{"formula": "BiAlTe3", "sg": "P21/m", "xc": "r²SCAN+rVV10", "unit cell volume (10 atoms) [Å³]": 366.4}